Computed values

trigonal Al3Se6Y (space group P-31c, no. 163) / r2SCAN+U, at the ground state's structure / estimated depth of the Ce³⁺ 5d level below the conduction band edge 0.59 eV
tetragonal AlHO4Sr3 (space group I4/mcm, no. 140) / PBEsol, at the ground state's structure / estimated depth of the Ce³⁺ 5d level below the conduction band edge 1.12 eV
tetragonal Ba2C4LaN8Na (space group P422, no. 89) / PBEsol, at the ground state's structure / estimated depth of the Ce³⁺ 5d level below the conduction band edge 0.13 eV